Calculated properties

Q: What does r2SCAN+U give for trigonal Sr3Fe2RuO9 (P-3m1)?
A: The shortest Fe–O distance is 1.93 Å, the shortest Ru–O distance is 1.94 Å and the shortest Sr–O distance is 2.74 Å.

Task: estimate the r²SCAN result for tetragonal BaCa2MgPt (P4/mmm).
Answer: shortest Mg–Pt distance 2.69 Å, shortest Ca–Pt distance 2.81 Å and shortest Ba–Ca distance 3.89 Å

Q: What does r2SCAN+U give for monoclinic BaMnNpO5 (C2/c)?
A: The shortest Mn–O distance is 2.02 Å, the shortest Np–O distance is 2.03 Å and the shortest Ba–O distance is 2.64 Å.

Task: estimate the r²SCAN result for orthorhombic ZrZn3 (Pmmn).
Answer: first-neighbor distance r(Zn–Zn) 2.56 Å and shortest Zr–Zn distance 2.85 Å

Task: estimate the r²SCAN result for tetragonal HfCu2Ga2 (I4/mmm).
Answer: first-neighbor distance r(Ga–Ga) 2.35 Å, shortest Cu–Ga distance 2.38 Å and shortest Hf–Ga distance 2.95 Å

Q: What does r2SCAN+rVV10 give for monoclinic CsRbSiTe2Se (C2/m)?
A: The shortest Si–Se distance is 2.36 Å, the shortest Si–Te distance is 2.45 Å, the shortest Rb–Te distance is 3.59 Å and the shortest Cs–Te distance is 3.80 Å.

Task: estimate the r2SCAN+U result for monoclinic Ca2Cu(PO4)2 (C2/m).
Answer: shortest P–O distance 1.52 Å, shortest Cu–O distance 1.93 Å and shortest Ca–O distance 2.33 Å

Task: estimate the r²SCAN result for tetragonal LaMnRuAs2 (I-4m2).
Answer: shortest Mn–As distance 2.48 Å, shortest Ru–As distance 2.48 Å and shortest La–As distance 3.23 Å

Task: estimate the r2SCAN+rVV10 result for monoclinic In4Te3Se (P2/c).
Answer: shortest In–Se distance 2.96 Å and shortest In–Te distance 3.03 Å

Q: What does r2SCAN+U+rVV10 give for monoclinic MnCl2·2H2O (C2/m)?
A: The shortest O–H distance is 0.97 Å, the shortest Mn–O distance is 2.13 Å and the shortest H–Cl distance is 2.22 Å.

Q: What does r²SCAN give for monoclinic copper(II) hexafluorozirconate (C2/m)?
A: The shortest Cu–F distance is 1.91 Å and the shortest Zr–F distance is 1.98 Å.

Q: What does r2SCAN+rVV10 give for alpha-lead tin tetrafluoride (P4/nmm)?
A: The shortest Sn–F distance is 2.09 Å and the shortest Pb–F distance is 2.49 Å.

Q: What does r²SCAN give for tetragonal VPd2Pt (I4/mmm)?
A: The first-neighbor distance r(Pd–Pd) is 2.71 Å and the shortest V–Pt distance is 2.71 Å.

Task: estimate the r2SCAN+U result for Ca3Fe2Ge3O12 (Ia-3d).
Answer: shortest Ge–O distance 1.77 Å, shortest Fe–O distance 2.03 Å and shortest Ca–O distance 2.39 Å

Task: estimate the r²SCAN result for Ti2Rh5As (Pbam).
Answer: shortest Rh–As distance 2.50 Å and shortest Ti–Rh distance 2.62 Å

Q: What does r2SCAN+rVV10 give for triclinic C16H40As2N2Se6 (P-1)?
A: The shortest C–H distance is 1.09 Å, the shortest C–N distance is 1.51 Å, the shortest As–Se distance is 2.30 Å and the first-neighbor distance r(Se–Se) is 2.36 Å.